G0W0@r²SCAN run on MnSi(BO₃)₂ (R-3), start: r²SCAN finished: G0W0 quasiparticle band gap (r2SCAN starting point) = 7.52 eV, G0W0/r2SCAN lowest spin-allowed direct bandgap = 7.52 eV, CBM spin splitting (G0W0, r²SCAN starting point) = 0.00 eV, exchange splitting of the valence band maximum from G₀W₀ on top of r²SCAN = 0.00 eV
r2SCAN meta-GGA run on NaBa2AgH6 (P4/mmm) finished: crystal density = 4.68 g/cm3, E_hull (compound itself excluded from the hull) = 37 meV atom⁻¹, cohesive energy Ec = 2.61 eV atom⁻¹
MACE-MPA-0 (machine-learned potential) run on hafnium molybdenum nitride HfMoN (P3m1) finished: softest optical mode frequency at q = 0 (negative if unstable) = 84.49 1/cm
DFT-LDA run on RbSnAs (P63mc) finished: volume per atom = 31.4 A^3/atom
r2SCAN meta-GGA run on Tl6UO12 (R-3) finished: volume per atom = 14.2 A^3/atom
r2SCAN meta-GGA run on KAlSi (I41md) finished: magnetic moment = 0.00 μB/atom
r2SCAN meta-GGA run on Mo₃B₂C (Cmmm) finished: crystal density = 8.52 g/cm3, E_hull (compound itself excluded from the hull) = 58 meV atom⁻¹, cohesive energy Ec = 6.49 eV atom⁻¹, electronic density of states at the Fermi level N(EF) = 0.43 per eV per atom
HSE06 hybrid DFT run on NaMnF3 (Pnma) finished: E_f = -2.90 eV atom⁻¹
r2SCAN meta-GGA run on wurtzite InN (P63mc), +3% biaxial strain in the (0001) plane finished: total energy per atom referenced to zero strain = 21.05 meV atom⁻¹, mean in-plane stress (negative in compression) = 7.049 GPa
DD-r²SCANH with spin-orbit coupling run on K₃BaHTe₂ (I4mm) finished: calculated VBM–CBM gap = 3.32 eV
DFT-LDA run on tungsten oxide WO₂, ultrathin sheet finished: E_vac − E_CBM = 5.33 eV
EDIP (force field) run on 3C-SiC (F-43m), -1.2% [110] uniaxial strain finished: total energy per atom referenced to zero strain = 1.831 meV atom⁻¹, axial stress under uniaxial loading (tensile positive) = -4.739 GPa
GGA-PBE run on Pb₂(BF₄)F₃ (Fdd2), spin-unpolarized finished: volume per atom = 18.9 A^3/atom
GGA-PBEsol run on Ir2BeGa (Fm-3m) finished: resistivity of a square wire of width 8 nm at 300 K = 12.2 uOhm cm
r²SCAN+rVV10 run on ordered CaMn₂As₁.₅P₀.₅ (C2/m) finished: volume per atom = 20.7 A^3/atom
GGA-PBE run on YLuP2O8 (I-4m2) finished: calculated VBM–CBM gap = 5.83 eV
r2SCAN meta-GGA run on lithium nickel phosphide Li₂NiP₂ (P4/mbm) finished: magnetic moment = 0.00 μB/atom
r2SCAN meta-GGA run on ε-Cu3Sn (Pmmn) finished: crystal density = 9.16 g/cm3, cohesive energy Ec = 3.70 eV atom⁻¹, electronic density of states at the Fermi level N(EF) = 0.261 per eV per atom; vs observed: density 8.9 g/cm³ (orthorhombic Cu3Ti type)
r2SCAN meta-GGA run on rubidium strontium bismuth oxide RbSrBiO₃ (P6₃) finished: E_f = -1.96 eV atom⁻¹
r²SCAN+rVV10 run on lithium thallium chloride Li₃TlCl₆ (P-31c) finished: static k value = 13.8
PBE+D3(BJ) run on ordered In₀.₅Ga₀.₅Se (P6₃mc), ultrathin sheet, 1L nanosheet finished: cleavage energy = 0.30 J/m^2
GGA-PBEsol run on α-LiBi finished: softest optical mode frequency at q = 0 (negative if unstable) = 172.4 1/cm
GGA-PBEsol run on ordered Cd₀.₇₅Hg₀.₂₅Se (P-43m) finished: vt (polycrystal) = 1.532 km s⁻¹, Debye temperature derived from elastic moduli = 168.6 K
PBE+D3(BJ) run on SiP₂ (Pbam), ultrathin sheet, thickness of 3 layers finished: cleavage energy = 0.47 J/m^2